Computed values

r²SCAN+rVV10 predicts that a CH/WTe2 van der Waals heterostructure has a binding energy Eb of 14.8 meV/Å^2, a d_int of 3.03 Å and an interfacial dipole shift of -0.0775 eV.
r²SCAN+rVV10 with HSE06 band edges predicts that Mg vacancy in MgHg3S4 (space group P-43m) has a zero-phonon transition energy for hole capture by the q = +3 defect of 0.70 eV and a lattice relaxation energy for hole capture by the +3 charge state of 1.11 eV.
DFT-HSE06 gives CsSmCdS3 (space group Cmcm) (remark: 4f levels left out) a calculated smallest direct gap of 3.67 eV.
DFT-r2SCAN gives Ta2WB2 (space group P4/mbm) a free-carrier plasma energy without interband screening of 3.32 eV, a lowest principal unscreened plasma frequency of 3.07 eV, an absorptance averaged over the solar spectrum in the opaque limit of 43 %, a T_lum (film thickness 10 nm) of 21 % and an interband ε2 averaged over 800–2500 nm of 42.
MACE-MPA-0 (machine-learned potential) predicts that FeCoGa (space group P63/mmc) has a bulk modulus B0 of 172 GPa.
DFT-HSE06 gives electrons trapped by the film itself in amorphous La2O3 (site-to-site average) (remark: this method missed its lab check; a learned potential made the glass) an E_vert(-1→0) referenced to the valence band maximum of 3.08 eV, a -1 → 0 charge transition level below the conduction band bottom, atoms fixed in the relaxed structure of charge state -1 of 1.68 eV, an E_vert(-2→-1) referenced to the valence band maximum of 3.86 eV and a -2 → -1 charge transition level below the conduction band bottom, atoms fixed in the relaxed structure of charge state -2 of 0.90 eV.
rev-vdW-DF2 predicts that ScInO3 (space group Pmn21) (remark: doubtful: it includes the strain energy of another functional's geometry) has a formation energy referenced to the Pnma phases of Sc2O3 and In2O3 of 24.33 meV/atom.
r²SCAN+rVV10 predicts that hexagonal Ta4AlC3(0001) on L21 Co2FeAl(111) has a work per unit area to separate the interface into two free surfaces of 4.66 J/m², a shortest interatomic distance across the interface of 2.34 Å and a contact potential difference of 0.388 eV.
DFT-r2SCAN gives Ta14Pt (space group P4_2/mnm) a mean Bader charge on tantalum atoms of 0.15 e and a mean Bader charge on platinum atoms of -2.14 e.
DFT-r2SCAN gives erbium(III) phosphate (ErPO4) (space group I4_1/amd) (remark: 4f levels left out) a calculated energy gap of 6.9 eV.
r²SCAN with HSE06 band edges predicts that an oxygen-site vacancy (v_O) in Ga3VO7 (space group R3m) (9b (0.2, 0.8, 0.77)) (remark: further charges may be stable; The perfect crystal gains by a distortion that a defect or a carrier set off in another calculation, so it is probably unstable at 0 K, and these numbers are for the undistorted form) has a double donor level (2+/+) above Ev of 3.36 eV, a double donor level (2+/+) below Ec of 1.64 eV, a donor level (+/0) above Ev of 4.15 eV and a donor ionization energy (+/0) of 0.85 eV.
DFT-r2SCAN gives a chemically disordered alloy of CuSc0.5In0.5O2 (space group R-3m) a mean nearest-neighbour In–O distance of 2.18 Å and a mean nearest-neighbour Sc–O distance of 2.13 Å.
r²SCAN+rVV10 predicts that GeTeSe4 (space group P21/m) has a calculated energy gap of 0.4 eV.
DFT-r2SCAN gives K2Cr4O13 (space group Pc) a G of 8.4 GPa, a modulus of elasticity in tension of 21.5 GPa, a negative ratio of transverse to axial strain of 0.28, a volumetric mass density of 2.72 g cm⁻³, an incompressibility K of 16.0 GPa and an A^U of 1.2. In the lab, K2Cr4O13 (Pc) shows a density of 2.66 g/cm³ (X-ray density, X-ray diffraction).
DFT-r2SCAN predicts that B-type erbium oxyorthosilicate has a first moment of the normalized erbium partial phonon density of states of 140 cm⁻¹, a first moment of the normalized silicon partial phonon density of states of 599 cm⁻¹ and a first moment of the normalized oxygen partial phonon density of states of 474 cm⁻¹.
r²SCAN+U gives Sr2CuNpO6 (space group C2/m) a magnetic moment of 0.0 μB per atom.
DFT-r2SCAN gives Ti3FePd2Al3 (space group P-62m) an interband part of Im ε(ω) at a photon energy of 3 eV of 16 and an interband part of Im ε(ω) at a photon energy of 5 eV of 11.
r²SCAN+rVV10 predicts that KAgBaCl4 (space group P21/m) has a Vzz at the Ba nucleus of 7.64 ×10²¹ V/m², an electric field gradient asymmetry η at the barium nucleus of 0.80, a Ba quadrupolar coupling constant CQ (absolute value) of 43.6 MHz and a maximum barium nuclear quadrupole resonance (NQR) frequency of 24.0 MHz.
DFT (LDA) predicts that AgTlVF6 (space group F-43m) has a cell volume per atom of 16 Å^3/atom.
DFT-r2SCAN predicts that Ni2PtCu3 (space group R-3m) has a Drude plasma energy ħΩ_p of 4.82 eV, a root-mean-square Fermi velocity of 3.95 ×10⁵ m/s, a ρλ of 9.93 ×10⁻¹⁶ Ω m², an ωp,min of 4.48 eV, a Drude plasma energy (maximum over directions) of 4.98 eV and an electrical resistivity times electron mean free path (ρ·λ) for transport along the best axis of 9.56 ×10⁻¹⁶ Ω m².
r²SCAN+U shifted to the HSE06 gap gives RbAg2FeV2O8 (space group P-3) a RI (long-wavelength limit) of 2.16, a high-frequency dielectric constant of 4.65, a real refractive index (589 nm) of 2.26, a birefringence Δn at long wavelengths of 0.044, a birefringence (λ = 589 nm) of 0.043 and a Vd of 14.
r²SCAN+U predicts that MnNbVO6 (space group Cm) has an elastic constant C44 of 39.9 GPa, an elastic constant C55 of 64.4 GPa, an elastic constant C66 of 51.0 GPa, an elastic constant C15 of 10.8 GPa, an elastic constant C25 of -16.4 GPa and an elastic constant C35 of -16.1 GPa.
r²SCAN+rVV10 predicts that amorphous Se-Ge (7 at.% Ge, balance Se) (remark: a learned potential made the glass) has a specific heat capacity in the harmonic approximation at 500 K of 0.312 J/g·K and a specific heat capacity in the harmonic approximation at 600 K of 0.314 J/g·K.
BLYP predicts that rhombohedral cesium trichlorogermanate (remark: it relaxed far from the starting structure) has a ΔEf of -1.4 eV per atom.